Simulation summary

With r2SCAN+rVV10, we obtain for a-Hf0.88La0.12O1.94 (remark: a learned potential made the glass) a Cahill–Pohl κ_min at 300 K of 0.88 W/m·K, a Cahill–Pohl κ_min in the high-temperature limit of 0.97 W/m·K, a longitudinal elastic wave speed of 4.70 km s⁻¹ and a shear sound velocity of 2.41 km s⁻¹.